Simulation summary

Formula & Space group & Functional & Result \\
\hline
moschelite (mercury(I) iodide) & - & rev-vdW-DF2 & conventional cell volume 287.8 Å³; number of atoms in the cell 8 \\
HfNbO4 & No. 14 & DFT-r2SCAN & unit cell volume (Z = 2) 147.5 Å³; volume per atom 12.29 Å³ \\
tetragonal InGa$_2$AlP$_4$ & P-4m2 & SevenNet-0 (machine-learned potential) & volume of the conventional unit cell 176.7 Å³; number of formula units Z 1; volume per atom 22.09 Å³ \\
Cd4CuGaO6 & P2/m & DFT-r2SCAN & cell volume V 146.5 Å³; number of atoms in the cell 12 \\
tetragonal Be$_3$Ni & I4/mmm & PET-OMat-S (machine-learned potential) & unit-cell volume 67.23 Å³; number of atoms in the cell 8 \\
Ni2AlSi & Fm-3m & DFT-PBEsol & unit cell volume (Z = 4) 178.7 Å³; volume per atom 11.17 Å³ \\
Mg3In2Se6 & R-3m & r2SCANh & unit-cell volume (hexagonal axes) 826.6 Å³; number of atoms in the cell 33 \\
orthorhombic MnIn$_6$Bi$_2$ & Amm2 & r2SCAN+rVV10 & unit-cell volume 473.4 Å³; number of formula units Z 2 \\
CSi5 & I-4m2 & DFT-PBEsol & volume of the conventional unit cell 196.3 Å³; number of formula units Z 2 \\
tetragonal TiNbAu & P4/nmm & TM & conventional cell volume 102.0 Å³; number of atoms in the cell 6 \\
trigonal CsYSe$_2$ & P-3m1 & DFT-r2SCAN & conventional cell volume (Z = 1) 131.8 Å³ \\
WC-type niobium mononitride & - & WC & cell volume V 21.27 Å³; number of atoms in the cell 2; volume per atom 10.63 Å³ \\
CaMn2Al9 & P6/mmm & DFT-PBE & cell volume V 204.2 Å³; number of formula units Z 1 \\
orthorhombic V$_3$PtB$_4$ & Pmmm & DFT-PBEsol & volume of the unit cell 74.59 Å³; number of atoms in the cell 8 \\
AlBN2 & I-42d & DFT-r2SCAN & conventional cell volume (Z = 4) 127.4 Å³ \\
TiNbW2N4 & No. 25 & DFT-PBEsol & conventional cell volume (Z = 1) 80.35 Å³ \\